Calculated properties

Ba-Ca-Zn-Ga compound BaCaZn2Ga2 in P-3m1; DFT (r2SCAN); main component V_zz of the EFG tensor at Ga 8.06 ×10²¹ V/m²; EFG asymmetry parameter η at the Ga site 0.00; abs(C_Q) for Ga 33.3 MHz; highest-frequency Ga NQR line 16.7 MHz
barium strontium calcium selenide BaSr2CaSe4 in P2/m; hybrid DFT (HSE06); theoretical E_g^dir 2.973 eV
Co-Pd-Pt compound Co2Pd2Pt in I4mm; EAM (force field); isotropic shear modulus μ (Hill approximation) 60.05 GPa; E_VRH 164.3 GPa; stiffness matrix element C11 313.7 GPa; stiffness matrix element C12 149.0 GPa; stiffness matrix element C13 186.0 GPa; stiffness matrix element C33 217.4 GPa
KClO3 phase II in R3m; DFT (r2SCAN); isochoric specific heat capacity (298 K) 0.760 J/(g K)
barium lanthanum ruthenium oxide Ba2LaRuO6 in P-1, Lu dopant on a Ba site (LuBa), 12.5% Lu; DFT (r2SCAN) (remark: not the ground state; doubtful); total magnetic moment per cell 11 Bohr magnetons
Ru-Rh-Co compound RuRhCo in Pmm2; PET-OMat-S (machine-learned potential); E_form 0.1 eV atom⁻¹
magnesium zirconium nitride MgZr5N6 in C2/m; r2SCAN with the coupling to phonons; r2SCAN Sommerfeld coefficient 11.96 mJ/(mol K²)
ZnAl2Se3S in P1; DFT (r2SCAN); maximum Pockels coefficient r_max 2.36 pm/V; largest EO figure of merit n³r 29.8 pm/V; largest n³r divided by the dielectric constant along the field 3.61 pm/V
Ba3Co(CN)3 in P6_3/m, at 300 K; DFT (r2SCAN); κ_lat 2.8 W m⁻¹ K⁻¹; isotopically pure lattice thermal conductivity 2.8 W m⁻¹ K⁻¹; phonon thermal conductivity for a grain size of 100 nm 1.8 W m⁻¹ K⁻¹; thermal diffusivity α (lattice only) 1.8 mm²/s; constant-volume heat capacity 1.51 MJ/(m³ K)
tetragonal BaHBr(001)/tetragonal AlInAs2(100) [zincblende (110)]; r2SCAN+rVV10; work of separation 0.20 J/m²; shortest interfacial contact distance 2.58 Å; interface dipole -0.13 eV
Sr2In2Sn in C2/m; DFT (r2SCAN); CIELAB lightness L* 76; CIELAB red-green coordinate a* 1; b* 1; C* value in CIELAB color space 2
Co-Pt-Cu compound CoPt2Cu4 in Immm, (010) surface plane, 3.6 Å film; DFT (PBEsol); specific surface energy 2.0 J/m²